Q: What does RPBE give for the (201) surface plane of Tm2Cu2In [No. 127]?
A: The E_ads(H) from RPBE is -0.61 eV, the CH3 adsorption energy using the revised PBE functional of Hammer, Hansen and Nørskov is 0.44 eV and the ΔE(*H) − ΔE(*CH3) (GGA-RPBE) is -1.05 eV.